Computed values

HSEsol run on AlMg2RbSe4 in No. 40 finished: calculated bandgap = 3.50 eV